Formula, Symmetry, measured, Method, Remark, Pugh ratio (K/G), P-wave velocity VP [km s⁻¹], Sound velocity vT (shear mode) [km s⁻¹], vm [km s⁻¹], Characteristic Debye temperature Θ [K], Theoretical minimum κL [W/mK]
LaSiP, Cmcm, -, r²SCAN, "metallic, and in good metals electrons carry most of the heat", 1.56, 5.35, 3.14, 3.48, 364, 0.79
C11H12OS2, P-1, -, r²SCAN+rVV10, -, 2.45, 3.52, 1.81, 2.03, 279, 0.85
intermetallic ScMnRuAl, F-43m, -, r²SCAN, -, 1.61, 6.30, 3.67, 4.07, 488, 1.2
intermetallic FeNi2Al3, P4/mmm, -, r²SCAN, "metallic, and in good metals electrons carry most of the heat", 1.57, 6.99, 4.10, 4.55, 595, 1.6
NbV2Au2, I4/mmm, -, r²SCAN, "metallic, and in good metals electrons carry most of the heat", 2.49, 4.33, 2.21, 2.48, 291, 0.76
Na2CuSi4O10, P-1, -, r²SCAN, -, 1.54, 6.02, 3.55, 3.93, 504, 1.4
C8H6Cl4CuN4, P21/c, -, r²SCAN+rVV10, -, 1.96, 3.71, 2.04, 2.28, 294, 0.81
aluminum phosphate (AlPO4), P21, "AlPO4 (α-quartz type, P3121): longitudinal speed of sound 5.29 km/s (298 K, Hill average from single-crystal constants, ultrasonic pulse), transverse speed of sound 3.55 km/s (298 K, Hill average from single-crystal constants, ultrasonic pulse), Debye temperature 492.5 K (298 K, from elastic constants, ultrasonic pulse)", r²SCAN, -, 0.84, 4.49, 3.04, 3.32, 398, 0.95